First-principles data

r²SCAN run on Cd₂HgSeTe₂ [Imm2] finished: cell volume (12 atoms) = 398.2 Å³, volume per atom = 33.19 Å³
PET-MAD-S 1.6 (machine-learned potential) run on AsMg₂RbS [I4̄m2] finished: volume of the conventional unit cell (Z = 2) = 304.2 Å³
PW91 run on FeNiPdPt [Pmmm] finished: unit cell volume = 54.80 Å³, number of formula units Z = 1
PET-OMat-S (machine-learned potential) run on Mg₄Sn₃ [Immm] finished: volume of the conventional unit cell (14 atoms) = 333.5 Å³, volume per atom = 23.82 Å³
r²SCAN+rVV10 run on Nb3Se2 [I4/mmm] finished: unit cell volume = 195.6 Å³, number of atoms in the cell = 10
r²SCANh run on F₆FeLi₃ [R3] finished: cell volume V (hexagonal axes, 30 atoms) = 291.9 Å³
r²SCAN run on BeCO3 [R-3c] finished: unit cell volume (hexagonal axes, 30 atoms) = 214.2 Å³
PET-OMAD-S (machine-learned potential) run on CoNiSi₂ [Pmn2₁] finished: unit cell volume = 92.89 Å³, number of formula units Z = 2, volume per atom = 11.61 Å³
SevenNet-0 (machine-learned potential) run on SZr [P6̄2m] finished: volume of the conventional unit cell (Z = 3) = 121.3 Å³, volume per atom = 20.21 Å³
r²SCAN run on CaF₆Pd [R3̄] finished: volume of the conventional unit cell (hexagonal axes, Z = 3) = 341.3 Å³
r²SCAN+D3(BJ) run on C5H8NO3PS [P21/c] finished: unit cell volume = 759.1 Å³, number of atoms in the cell = 76, volume per atom = 9.989 Å³
SG4 run on ZrTiV4N2 [Imma] finished: conventional cell volume = 389.2 Å³, number of formula units Z = 4
HSEsol run on CoGaOsTi [F4̄3m] finished: cell volume V = 205.3 Å³, number of atoms in the cell = 16
r²SCAN run on ErScNi [Pmc21] finished: conventional cell volume = 244.6 Å³, number of formula units Z = 4
r²SCAN run on Rb₄SeTe₃ [Pm] finished: unit cell volume = 310.9 Å³, number of formula units Z = 1
r²SCAN run on C₄Hf₃U [R3̄m] finished: cell volume (hexagonal axes) = 317.8 Å³, number of formula units Z = 3
r²SCAN run on Cu₃Sc [Pmmn] finished: volume of the conventional unit cell (8 atoms) = 110.9 Å³
r²SCAN run on TiMoGeSi3 [Amm2] finished: conventional cell volume (Z = 2) = 169.4 Å³, volume per atom = 14.12 Å³
GGA-PBEsol run on TiTaSi2 [R-3m] finished: cell volume V (hexagonal axes) = 195.1 Å³, number of formula units Z = 3
GGA-PBEsol run on Al₂Co₃Cu [P4mm] finished: cell volume = 68.20 Å³, number of formula units Z = 1, volume per atom = 11.37 Å³
r²SCAN+rVV10 run on AcBr₆CdK [P3̄1c] finished: cell volume (18 atoms) = 662.0 Å³, volume per atom = 36.78 Å³
GGA-PBEsol run on CoPt7 [Fm-3m] finished: cell volume = 467.3 Å³, number of atoms in the cell = 32
GGA-PBEsol run on Ag₂LaSn [P6₃/mmc] finished: volume of the conventional unit cell (Z = 2) = 185.6 Å³
r²SCAN+rVV10 run on As₃Bi₄Se [Pm] finished: cell volume = 221.7 Å³, number of formula units Z = 1, volume per atom = 27.71 Å³
r²SCAN run on 2H-CSi [P6₃mc] finished: cell volume V (4 atoms) = 41.31 Å³, volume per atom = 10.33 Å³
r²SCAN run on CdNi₂Pr₂ [P4/mbm] finished: cell volume V (Z = 2) = 218.3 Å³
r²SCAN+U+rVV10 run on CoKO₂ [P2₁/c] finished: unit cell volume (Z = 4) = 254.9 Å³
r²SCAN run on BeAlSiO4(OH) [P21/c] finished: cell volume = 312.1 Å³, number of atoms in the cell = 36
r²SCANh run on Cs2AgIn3Te6 [C2/c] finished: unit cell volume = 3915 Å³, number of atoms in the cell = 96
GGA-PBEsol run on In₂SSe [P2/m] finished: cell volume V = 193.1 Å³, number of atoms in the cell = 8, volume per atom = 24.14 Å³
GGA-PBE run on Co₄IrMg₇ [Cm] finished: conventional cell volume = 451.9 Å³, number of formula units Z = 2
r²SCAN run on LiLuTe2 [R-3m] finished: volume of the unit cell (hexagonal axes, 12 atoms) = 334.7 Å³